Computed values

orthorhombic intermetallic RuPdGaAl (space group Pmmm, orthorhombic) was studied in r²SCAN, where its Ru 4d PDOS at E_F (states/eV/Ru atom) equals 0.46, its Pd 4d PDOS at E_F (states/eV/Pd atom) equals 0.20, its Ga 4s PDOS at E_F (states/eV/Ga atom) equals 0.012, its Ga 4p PDOS at E_F (states/eV/Ga atom) equals 0.16 and its Al 3p PDOS at E_F (states/eV/Al atom) equals 0.16.

Cl on the O site (Cl_O) in hexagonal strontium niobium oxide (Sr₄Nb₂O₉) (space group P6₃/m, hexagonal) (12i site at (0.08, 0.35, 0.6), under the growth conditions most favorable for the defect) was studied in r2SCAN with HSE06 band edges, where its defect formation energy of the +1 charge state for E_F at the valence band edge equals -2.29 eV, its defect formation energy of the 0 charge state for E_F at the valence band edge equals 1.62 eV and its defect formation energy of the -1 charge state for E_F at the valence band edge equals 5.92 eV.

cubic intermetallic ScRhCuSn (space group F4̄3m, cubic) was studied in r²SCAN, where its unscreened Drude plasma frequency ħω_p equals 4.46 eV, its lowest plasmon excitation energy equals 13.97 eV, its quasi-static Q_LSPR (−ε_1/ε_2) at 633 nm equals 0.19, its solar absorptance α_s (opaque) equals 48 %, its luminous transmittance of a 10 nm thick film equals 35 % and its average interband contribution to Im(ε) in the 800–2500 nm range equals 19.

cubic intermetallic Rh₂NiGa (space group Fm3̄m, cubic) was studied in r²SCAN, where its perceptual lightness L* equals 84, its a* coordinate in CIELAB color space equals 3, its CIE b* equals 3 and its chroma (C*_ab) equals 4.

Within r2SCAN+rVV10, Ge2TeSe (space group R3m) is found to have a computed VBM–CBM gap of 0.26 eV.

orthorhombic gallium tin telluride (Ga₄SnTe₇) (space group Pmn2₁, orthorhombic) was studied in r2SCAN+rVV10, where its electron effective mass equals 0.71 m₀.

Within r²SCAN, cubic copper(III) fluoride (CuF₃) (space group Im3̄, cubic) is found to have an E above hull of 12 meV/atom, an E_coh per atom of 3.28 eV/atom and a theoretical density of 4.29 g/cm^3.

Within r²SCAN, a neutral Mg monovacancy (V_Mg) in trigonal MgGeTeO₆ (space group P3̄1c, trigonal) (Mg-rich regime) is found to have a defect formation energy of 11.29 eV.

rhombohedral Sr₂P₂Se₆ (space group R3̄, rhombohedral) was studied in r2SCAN+rVV10, where its computed VBM–CBM gap equals 2.46 eV.

Within r²SCAN, tetragonal intermetallic Zr₂MoRu (space group P4/mmm, tetragonal) is found to have a perceptual lightness L* of 78, an a* coordinate in CIELAB color space of 1, a CIE b* of 6 and a chroma (C*_ab) of 6.

Within r2SCAN+rVV10, trigonal barium platinum nitride (Ba₆PtN) (space group P3̄1m, trigonal) is found to have a saturation magnetization of 0.039 T and a spin polarization of the density of states at the Fermi level of -3 %.

zavaritskite (BiOF) (space group P4/nmm) was studied in r²SCAN, where its frequency of the strongest IR mode equals 336 cm⁻¹, its integrated IR intensity (strongest peak) equals 809 km/mol, its sum of IR intensities equals 1967 km/mol and its highest polar longitudinal optical phonon frequency equals 585 cm⁻¹.

Within r²SCAN, cubic intermetallic CaCuAgIn (space group F4̄3m, cubic) is found to have a Cu 3d electron count per atom (filled states) of 9.8, a copper 3d band centre (filled states only, Fermi level at zero) of -2.75 eV, an Ag 4d electron count per atom (filled states) of 9.8, a silver 4d band centre (filled states only, Fermi level at zero) of -5.20 eV, an In 5s electron count per atom (filled states) of 1.5 and an indium 5s band centre (filled states only, Fermi level at zero) of -5.64 eV.

monoclinic thallium manganese chloride (Tl₂Mn₃Cl₈) (space group C2/m, monoclinic) (calculated at 300 K) was studied in r2SCAN+U+rVV10, where its cutoff frequency for 50% of the phonon heat transport in 100 nm grains equals 27 cm⁻¹ and its cutoff frequency for 90% of the phonon heat transport in 100 nm grains equals 128 cm⁻¹.

LaAuSn (space group P63mc) was studied in r2SCAN+SOC (remark: The undoped crystal's own electrons and holes change the coefficient by 10 μV/K or more up to 10²⁰ per cm³ at 300 K, up to 10²⁰ at 600 K and up to 10²⁰ at 900 K, and the second set's often at heavier doping and lower temperature too. Those values, of which some even have their sign reversed, hang on the overlap, and on giving electrons and holes the same relaxation time. r2SCAN can close a real gap), where its Seebeck tensor component S_aa at room temperature without doping equals -12 μV K⁻¹, its Seebeck tensor component S_aa at 600 K without doping equals -5 μV K⁻¹, its Seebeck tensor component S_aa at 900 K without doping equals 16 μV K⁻¹, its Seebeck coefficient S_c of the undoped material at room temperature equals -80 μV K⁻¹, its Seebeck coefficient S_c of the undoped material at 600 K equals -51 μV K⁻¹ and its Seebeck coefficient S_c of the undoped material at 900 K equals -28 μV K⁻¹.

trigonal intermetallic Fe₃Co₄Sn₂ (space group P3̄m1, trigonal) (fixed Fe₃Co₄Ge₂ cell) was studied in LDA, where its net magnetic moment μ equals 1.25 μB per atom.

Within PBEsol, tetragonal iridium cobalt nickel silicide (IrCoNi₂Si₂) (space group P4mm, tetragonal) is found to have an elastic stiffness coefficient c13 of 183.4 GPa, an elastic stiffness coefficient c33 of 397.9 GPa, an elastic stiffness coefficient c44 of 66.58 GPa, a maximum site-projected spin moment of 0.664 μB and a polycrystalline Poisson's ratio ν (Hill average) of 0.371.

monoclinic KNa₂PO₃S (space group Cm, monoclinic) (under biaxial strain of -0.5% in the (001) plane) was studied in PBEsol, where its wavenumber of the lowest-lying optical phonon at the Brillouin zone centre (negative if imaginary) equals 81.08 cm⁻¹, its one-third of the trace of the high-frequency dielectric tensor equals 2.818 and its direction-averaged n(0) equals 1.679.

a TiAl(101)/HfO₂(001) (baddeleyite structure) stack was studied in r2SCAN+rVV10 with HSE06 band edges, where its φ_Bn equals 1.28 eV.

Within r²SCAN, Gd on an AlSb(110) substrate is found to have an energy per unit interface area of -1.96 J m⁻².

Within r²SCAN, MnGa2SeS3 (space group P1) is found to have a formation energy per atom of -0.88 eV/atom.

Within r²SCAN, triclinic intermetallic In₂Ga₃Sn₂ (space group P1̄, triclinic) is found to have a ρλ along the worst axis of 21.3 ×10⁻¹⁶ Ω m².

hexagonal platinum indium boride (Pt₆In₅B₂) (space group P6̄2m, hexagonal) was studied in r²SCAN, where its unscreened Drude plasma frequency ħω_p equals 4.38 eV, its lowest bare plasma energy over all polarisations equals 4.17 eV, its lowest plasmon excitation energy equals 13.39 eV, its solar absorptance α_s (opaque) equals 44 %, its luminous transmittance of a 10 nm thick film equals 25 % and its hyperbolic window width equals 0.00 eV.

Within r2SCAN with HSE06 band edges, Al on the Sn site (Al_Sn) in orthorhombic magnesium tin nitride (MgSnN₂) (space group Pna2₁, orthorhombic) (remark: further charges may be stable) is found to have a number of unpaired spins in charge state 0 of 1 and a number of unpaired spins in charge state -1 of 0.00.

Tl2BeF4 (space group Pnma) was studied in r²SCAN, where its m_e* (DOS) equals 1.7 m₀, its effective DOS N_c (T = 300 K) equals 5.5e+19 per cm³, its splitting between the lowest and second-lowest conduction bands equals 0.00 eV, its m_h equals 8.3 m₀, its hole DOS mass m_dh equals 14 m₀ and its N_v at room temperature equals 1.3e+21 per cm³.

Within r²SCAN, trigonal intermetallic Fe₄Rh₂Pd₃ (space group P3̄m1, trigonal) is found to have a Fermi-level density of states of 0.73 per eV per atom.

Within HSE06 on a learned potential's paths, Cu migration by the interstitial mechanism in K2CuAs (space group Cmcm) (charge: 1, path: the easiest) is found to have an activation barrier for hopping of 0.39 eV.

The 121Sb Mössbauer spectrum of Sc3Zr3FeSb2 (space group P-62m) was studied in r²SCAN, where its Sb isomer shift relative to InSb equals 2.14 mm/s, its Sb quadrupole coupling constant equals -0.17 mm/s, its main component V_zz of the EFG tensor at Sb equals 0.39 ×10²¹ V/m² and its asymmetry parameter of the electric field gradient at Sb equals 0.00.

CoTe2I (space group C2/m) was studied in r2SCAN+rVV10, where its computed VBM–CBM gap equals 0.00 eV.

Within PBEsol, rhombohedral magnesium cadmium zinc sulfide (MgCd₂ZnS₄) (space group R3m, rhombohedral) is found to have a computed minimum direct energy gap of 1.439 eV.

Within HSE06, on the structure from r2SCAN+D4, rhombohedral zirconium diselenide (ZrSe₂) (space group R3̄m, rhombohedral) is found to have an ion-clamped dielectric constant from the HSE06 hybrid functional of 8.80.

Within r²SCAN, tetragonal intermetallic Sc₅PtIn₄ (space group P4/mmm, tetragonal) is found to have a C11 of 108 GPa, a C12 of 62.6 GPa, a C13 of 66.7 GPa, a C33 of 99.8 GPa, a C44 of 58.2 GPa and a C66 of 50.1 GPa.